{"compound": "hexagonal IrCu", "space_group": "P-6m2", "method": "DFT (PBEsol)", "mean density of states in a window of roughly ±0.2 eV centred on EF [states/eV per atom]": 1.174, "⟨vF⟩ [10⁵ m/s]": 3.009, "G_Hill [GPa]": 98.64, "Hill-averaged Young's modulus [GPa]": 263.5, "second-order elastic constant C11 [GPa]": 475.5, "second-order elastic constant C12 [GPa]": 219.7}